With PBEsol+D3, we obtain for Na2HgSiS3Se (Cm, No. 8) a volume of the unit cell of 355.6 Å³, a number of formula units Z of 2 and a volume per atom of 22.22 Å³.